First-principles data

## ZrSn2 [Cmcm]
SOGGA results
unit cell volume (12 atoms): 265.3 Å³
volume per atom: 22.11 Å³